At the r²SCAN level, RbK2CuF6 [P21/c, #14] shows a F 2p orbital occupancy per atom of 5.7 and an occupied F 2p band center relative to the valence band maximum of -1.56 eV.
At the r²SCAN level, Y8IrPd2 [C2/m, #12] shows an Y 4d orbital occupancy per atom of 2.1, a band center ε_4d − EF of occupied Y states of -1.53 eV, an Ir 5d orbital occupancy per atom of 8.0, a band center ε_5d − EF of occupied Ir states of -2.72 eV, a Pd 4d orbital occupancy per atom of 9.2 and a band center ε_4d − EF of occupied Pd states of -3.38 eV.
According to r²SCAN, MnFeIrAl [F-43m] has a Mn 3d orbital occupancy per atom of 5.6, a band center ε_3d − EF of occupied Mn states of -2.77 eV, a Fe 3d orbital occupancy per atom of 6.9, a band center ε_3d − EF of occupied Fe states of -2.11 eV, an Ir 5d orbital occupancy per atom of 8.2 and a band center ε_5d − EF of occupied Ir states of -3.51 eV.
At the r²SCAN+rVV10 level, CrSbS3 [P21/m, #11] shows a Cr 3d orbital occupancy per atom of 4.7, an occupied Cr 3d band center relative to the valence band maximum of -2.96 eV, a Sb 5s orbital occupancy per atom of 1.8, an occupied Sb 5s band center relative to the valence band maximum of -9.08 eV, a Sb 5p orbital occupancy per atom of 2.4 and a S 3p orbital occupancy per atom of 4.6.
At the r²SCAN level, TaNbW [Fmm2, #42] shows a Ta 5d orbital occupancy per atom of 4.0, a band center ε_5d − EF of occupied Ta states of -1.87 eV, a Nb 4d orbital occupancy per atom of 4.3, a band center ε_4d − EF of occupied Nb states of -1.80 eV, a W 5d orbital occupancy per atom of 4.9 and a band center ε_5d − EF of occupied W states of -2.22 eV.
According to r²SCAN, Mg14CrSb [P-6m2, #187] has a Cr 3d orbital occupancy per atom of 5.2, a band center ε_3d − EF of occupied Cr states of -1.94 eV, a Sb 5s orbital occupancy per atom of 1.9, a band center ε_5s − EF of occupied Sb states of -9.81 eV, a Sb 5p orbital occupancy per atom of 4.7 and a band center ε_5p − EF of occupied Sb states of -3.46 eV.
According to r²SCAN, CrCoIr6 [P-6m2, #187] has a Cr 3d orbital occupancy per atom of 5.0, a band center ε_3d − EF of occupied Cr states of -2.57 eV, a Co 3d orbital occupancy per atom of 7.6, a band center ε_3d − EF of occupied Co states of -2.94 eV, an Ir 5d orbital occupancy per atom of 7.9 and a band center ε_5d − EF of occupied Ir states of -3.87 eV.
According to r²SCAN, Ti6NiP2 [P-62m, #189] has a Ti 3d orbital occupancy per atom of 3.0, a band center ε_3d − EF of occupied Ti states of -1.60 eV, a Ni 3d orbital occupancy per atom of 8.7, a band center ε_3d − EF of occupied Ni states of -2.96 eV, a P 3p orbital occupancy per atom of 3.9 and a band center ε_3p − EF of occupied P states of -4.15 eV.
At the r²SCAN+rVV10 level, Zn2(O2)F4 [C2/m] shows a Zn 3d orbital occupancy per atom of 10, an occupied Zn 3d band center relative to the valence band maximum of -4.54 eV, an O 2p orbital occupancy per atom of 3.7, an occupied O 2p band center relative to the valence band maximum of -4.65 eV, a F 2p orbital occupancy per atom of 5.8 and an occupied F 2p band center relative to the valence band maximum of -4.27 eV.
According to r²SCAN+rVV10, TlScGa2Br6 [R3, #146] has a Ga 4p orbital occupancy per atom of 0.9, a Br 4p orbital occupancy per atom of 5.4 and an occupied Br 4p band center relative to the valence band maximum of -2.63 eV.
According to r²SCAN, BaCo2Al3 [Cmcm, #63] has a Ba 5p orbital occupancy per atom of 5.9, a band center ε_5p − EF of occupied Ba states of -13.51 eV, a Co 3d orbital occupancy per atom of 7.9, a band center ε_3d − EF of occupied Co states of -2.17 eV, an Al 3p orbital occupancy per atom of 2.5 and a band center ε_3p − EF of occupied Al states of -2.89 eV.
At the r²SCAN level, Y4InGa12 [Im-3m, #229] shows a Ga 4s orbital occupancy per atom of 1.1, a band center ε_4s − EF of occupied Ga states of -6.36 eV, a Ga 4p orbital occupancy per atom of 2.1 and a band center ε_4p − EF of occupied Ga states of -3.62 eV.
According to r²SCAN, melilite-type Eu2Be2SiO7 has an O 2p orbital occupancy per atom of 5.0 and an occupied O 2p band center relative to the valence band maximum of -2.79 eV.
At the r²SCAN+rVV10 level, CuAuIn2Se4 [I-42m, #121] shows a Cu 3d orbital occupancy per atom of 9.8, a band center ε_3d − EF of occupied Cu states of -1.96 eV, an Au 5d orbital occupancy per atom of 9.7, a band center ε_5d − EF of occupied Au states of -3.46 eV, an In 5s orbital occupancy per atom of 1.1 and a band center ε_5s − EF of occupied In states of -6.65 eV.
At the r²SCAN level, HfZrO4 [P-1, #2] shows a Hf 5d orbital occupancy per atom of 1.7, an occupied Hf 5d band center relative to the valence band maximum of -3.36 eV, a Zr 4d orbital occupancy per atom of 1.7, an occupied Zr 4d band center relative to the valence band maximum of -3.32 eV, an O 2p orbital occupancy per atom of 4.9 and an occupied O 2p band center relative to the valence band maximum of -2.34 eV.
According to r²SCAN, Gd4PdGa12 [Im-3m, #229] has a Ga 4s orbital occupancy per atom of 1.1, a band center ε_4s − EF of occupied Ga states of -6.30 eV, a Ga 4p orbital occupancy per atom of 2.0 and a band center ε_4p − EF of occupied Ga states of -3.29 eV.
At the r²SCAN level, Ca2Tc3O8 [C2/m, #12] shows a Tc 4d orbital occupancy per atom of 4.8, an occupied Tc 4d band center relative to the valence band maximum of -3.56 eV, an O 2p orbital occupancy per atom of 5.0 and an occupied O 2p band center relative to the valence band maximum of -4.04 eV.
At the r²SCAN level, CsCl-type YAu shows an Y 4d orbital occupancy per atom of 2.1, a band center ε_4d − EF of occupied Y states of -2.62 eV, an Au 5d orbital occupancy per atom of 9.6 and a band center ε_5d − EF of occupied Au states of -5.04 eV.
At the r²SCAN level, Th2Au3Zn [Imm2, #44] shows a Zn 3d orbital occupancy per atom of 9.9 and a band center ε_3d − EF of occupied Zn states of -7.64 eV.
According to r²SCAN+rVV10, C4H20B20Te4 [P-1, #2] has a Te 5s orbital occupancy per atom of 1.8, an occupied Te 5s band center relative to the valence band maximum of -10.24 eV, a Te 5p orbital occupancy per atom of 3.8 and an occupied Te 5p band center relative to the valence band maximum of -1.98 eV.
At the r²SCAN level, SrY2Ir2 [I4/mmm, #139] shows an Y 4d orbital occupancy per atom of 2.1, a band center ε_4d − EF of occupied Y states of -1.86 eV, an Ir 5d orbital occupancy per atom of 8.3 and a band center ε_5d − EF of occupied Ir states of -2.16 eV.
According to r²SCAN, LaYPd [P21/c, #14] has a La 5d orbital occupancy per atom of 2.2, a band center ε_5d − EF of occupied La states of -1.53 eV, a La 4f orbital occupancy per atom of 0.1, a band center ε_4f − EF of occupied La states of -1.69 eV, an Y 4d orbital occupancy per atom of 1.9 and a band center ε_4d − EF of occupied Y states of -1.44 eV.
At the r²SCAN+rVV10 level, BaAg2S2 [I41/amd, #141] shows an Ag 4d orbital occupancy per atom of 9.8, an occupied Ag 4d band center relative to the valence band maximum of -3.18 eV, a Ba 5p orbital occupancy per atom of 6.0, an occupied Ba 5p band center relative to the valence band maximum of -11.98 eV, a S 3p orbital occupancy per atom of 5.2 and an occupied S 3p band center relative to the valence band maximum of -1.97 eV.
According to r²SCAN, Cu2RuGa [P4/mmm] has a Ga 4p orbital occupancy per atom of 2.3 and a band center ε_4p − EF of occupied Ga states of -4.26 eV.
At the r²SCAN level, Cs2KGaF6 [Fm-3m] shows a Cs 5p orbital occupancy per atom of 5.9, an occupied Cs 5p band center relative to the valence band maximum of -4.31 eV, a K 3p orbital occupancy per atom of 6.0, an occupied K 3p band center relative to the valence band maximum of -9.41 eV, a Ga 4s orbital occupancy per atom of 0.4 and an occupied Ga 4s band center relative to the valence band maximum of -4.12 eV.
According to r²SCAN, HfCo5Al4 [P4/mmm, #123] has a Hf 5d orbital occupancy per atom of 3.2, a band center ε_5d − EF of occupied Hf states of -2.85 eV, a Co 3d orbital occupancy per atom of 8.0, a band center ε_3d − EF of occupied Co states of -2.04 eV, an Al 3p orbital occupancy per atom of 2.4 and a band center ε_3p − EF of occupied Al states of -4.15 eV.
At the r²SCAN+rVV10 level, TlPuSe4 [P4/nbm, #125] shows a Tl 6s orbital occupancy per atom of 1.9, an occupied Tl 6s band center relative to the valence band maximum of -4.92 eV, a Tl 6p orbital occupancy per atom of 0.9, a Pu 6d orbital occupancy per atom of 2.2, a Pu 5f orbital occupancy per atom of 5.3 and an occupied Pu 5f band center relative to the valence band maximum of -1.01 eV.
According to r²SCAN+rVV10, C5H7N3O3 [P21/c, #14] has a N 2p orbital occupancy per atom of 2.9 and an occupied N 2p band center relative to the valence band maximum of -5.65 eV.
According to r²SCAN, Ag2Au4Ga [C2/m, #12] has a Ga 4p orbital occupancy per atom of 2.4 and a band center ε_4p − EF of occupied Ga states of -4.32 eV.
At the r²SCAN+U+rVV10 level, CrSbF10 [P21/c, #14] shows a Cr 3d orbital occupancy per atom of 3.6, an occupied Cr 3d band center relative to the valence band maximum of -4.49 eV, a Sb 5s orbital occupancy per atom of 0.6, an occupied Sb 5s band center relative to the valence band maximum of -7.55 eV, a Sb 5p orbital occupancy per atom of 0.8 and an occupied Sb 5p band center relative to the valence band maximum of -4.21 eV.
At the r²SCAN level, ZrRhIrIn [F-43m, #216] shows a Zr 4d orbital occupancy per atom of 2.9, a band center ε_4d − EF of occupied Zr states of -3.41 eV, a Rh 4d orbital occupancy per atom of 8.4, a band center ε_4d − EF of occupied Rh states of -2.92 eV, an Ir 5d orbital occupancy per atom of 8.0 and a band center ε_5d − EF of occupied Ir states of -3.19 eV.
According to r²SCAN+rVV10, C4H5CdClN2O3 [P21/c] has a Cd 4d orbital occupancy per atom of 10, an occupied Cd 4d band center relative to the valence band maximum of -6.06 eV, a C 2p orbital occupancy per atom of 2.6, an occupied C 2p band center relative to the valence band maximum of -4.44 eV, an O 2p orbital occupancy per atom of 4.9 and an occupied O 2p band center relative to the valence band maximum of -3.17 eV.